Pd5PtGe8 (P2/m)
functional: PBEsol
volume of the unit cell (Z = 1): 240.7 Å³

Rb$_{4}$SSe (P4/mmm)
functional: r2SCAN
conventional cell volume: 247.4 Å³
number of formula units Z: 1

Nb$_{3}$Te$_{2}$ (I4/mmm)
functional: r2SCAN+rVV10
cell volume V (Z = 2): 225.5 Å³
volume per atom: 22.55 Å³

In$_{2}$BiP (P$\bar{4}$m2)
functional: SCAN+rVV10
conventional cell volume (Z = 1): 123.4 Å³

Cs$_{6}$MnO$_{4}$ (P6$_{3}$mc)
functional: r2SCAN+U
cell volume (22 atoms): 577.9 Å³

UPt2Sn (P63/mmc)
functional: HSE06
remark: doubtful
unit cell volume: 175.4 Å³
number of formula units Z: 2
volume per atom: 21.93 Å³

Mg$_{2}$SeTe (Pmn2$_{1}$)
functional: PBEsol+D3
unit cell volume: 233.5 Å³
number of formula units Z: 2

RbTlIn$_{2}$Cl$_{4}$ (P2/m)
functional: PBEsol
cell volume V (Z = 1): 257.0 Å³

In$_{4}$GaScN$_{6}$ (P3)
functional: SevenNet-l3i5+D3(BJ) (machine-learned potential)
unit cell volume: 176.7 Å³
number of formula units Z: 1
volume per atom: 14.72 Å³

Mn$_{2}$ScO$_{4}$ (Imma)
functional: r2SCAN+U
cell volume V (28 atoms): 329.8 Å³

Ge$_{7}$Sn (P3m1)
functional: PBE
cell volume V: 204.7 Å³
number of formula units Z: 1
volume per atom: 25.58 Å³

MgCu$_{2}$GeTe$_{2}$Se$_{2}$ (Fmm2)
functional: AM05
volume of the conventional unit cell (Z = 4): 829.4 Å³